DFT results

compound  symmetry  method  remark  result
MgZrIrTl  F-43m, cubic  DFT-LDA  -  unit-cell volume 278.7 Å³; number of formula units Z 4
Pb4SnS5  R-3m, rhombohedral  PET-OMAD-S (machine-learned potential)  -  unit-cell volume (hexagonal axes, Z = 3) 758.9 Å³
tetragonal Y2Ge2O7  -  r2SCAN meta-GGA  -  unit-cell volume (Z = 4) 576.4 Å³; volume per atom 13.10 Å³
Ag3PdGaO4  P21/m  r2SCAN meta-GGA  -  unit-cell volume 468.7 Å³; number of formula units Z 4
CsUTiSe5  Pmma, orthorhombic  r²SCAN+rVV10  -  unit-cell volume 438.4 Å³; number of formula units Z 2
MnNiPdAl  I-4m2, tetragonal  r2SCAN meta-GGA  -  unit-cell volume (Z = 2) 106.6 Å³
HgTe9  C2, monoclinic  r²SCAN+rVV10  -  unit-cell volume 672.2 Å³; number of formula units Z 2
SrGaAlS4  Fddd  r2SCAN meta-GGA  -  unit-cell volume (Z = 32) 5291 Å³
Sb2CrO2Se3  I4/mmm, tetragonal  HISS  -  unit-cell volume (Z = 2) 280.1 Å³; volume per atom 17.51 Å³
Ba2ZrSnO6  P4/mmm, tetragonal  SevenNet-l3i5 (machine-learned potential)  -  unit-cell volume 150.2 Å³; number of atoms in the cell 10
V3Si4As2  C222  DFT (PBEsol)  -  unit-cell volume (18 atoms) 237.0 Å³
Sr2SeI2  P-3m1, trigonal  optB88-vdW  -  unit-cell volume (Z = 1) 196.2 Å³
Li4ZnO3  Cm  r²SCANh  -  unit-cell volume (Z = 2) 145.1 Å³; volume per atom 9.070 Å³
Ni2Ge3S3  R-3  r2SCAN meta-GGA  -  unit-cell volume (hexagonal axes) 1638 Å³; number of formula units Z 12
Cu2SrSnSe4  I-42m, tetragonal  MS1  doubtful: it relaxed to a cell whose proportions differ from the given one's by over 8%  unit-cell volume 417.5 Å³; number of atoms in the cell 16
Zr3TiSe4  Fdd2  DFT (PBEsol)  -  unit-cell volume (64 atoms) 1193 Å³
RbBrF  I4/mmm  r2SCAN meta-GGA  -  unit-cell volume 320.8 Å³; number of atoms in the cell 12
AgIn  P-6m2, hexagonal  r²SCAN+rVV10  -  unit-cell volume 40.39 Å³; number of formula units Z 1
La2Pd2Al  C2/c, monoclinic  r2SCAN meta-GGA  -  unit-cell volume 464.8 Å³; number of atoms in the cell 20
KBiZr2O6  Pmm2, orthorhombic  SevenNet-0 (machine-learned potential)  -  unit-cell volume 150.9 Å³; number of formula units Z 1; volume per atom 15.09 Å³
SnSi4  C2/m, monoclinic  PET-OMat-S (machine-learned potential)  -  unit-cell volume 460.5 Å³; number of formula units Z 4
Ba2GeAs2  P2_1/c, monoclinic  r²SCAN+rVV10  -  unit-cell volume (20 atoms) 623.8 Å³; volume per atom 31.19 Å³
SiGe2C  P3m1  r²SCAN+rVV10  -  unit-cell volume 65.05 Å³; number of formula units Z 1; volume per atom 16.26 Å³
ScAlP2  P3m1, trigonal  DFT (PBE)  -  unit-cell volume (4 atoms) 94.13 Å³
LuTaC2  R-3m  DFT (PBEsol)  -  unit-cell volume (hexagonal axes, 12 atoms) 145.8 Å³
BaSrZn2SiSn  P3m1, trigonal  MACE-MPA-0 (machine-learned potential)  -  unit-cell volume 169.1 Å³; number of formula units Z 1
CsZnAs3O6  R3, rhombohedral  r2SCAN meta-GGA  -  unit-cell volume (hexagonal axes, 33 atoms) 611.5 Å³
Ge5Si7  P3m1, trigonal  GFN1-xTB (tight binding)  -  unit-cell volume 275.7 Å³; number of atoms in the cell 12; volume per atom 22.97 Å³
SrIr2Si2  I4/mmm, tetragonal  r2SCAN meta-GGA  -  unit-cell volume 178.6 Å³; number of formula units Z 2
Mg2SiO4  Fd-3m, cubic  DFT-LDA  -  unit-cell volume 517.9 Å³; number of atoms in the cell 56
Ta2NbC3  P-3m1, trigonal  DFT (PBE)  -  unit-cell volume 67.46 Å³; number of formula units Z 1
MgScZrN3  R3m, rhombohedral  r2SCAN meta-GGA  -  unit-cell volume (hexagonal axes) 220.5 Å³; number of atoms in the cell 18